First-principles data

[r2SCAN] sodium lanthanum zirconium oxide NaLaZr₂O₆ (space group #26): unit cell volume (20 atoms) = 268.4 Å³, volume per atom = 13.42 Å³
[r2SCAN] TlMoO₂(PO₄) (space group #70): volume of the unit cell (Z = 16) = 2161 Å³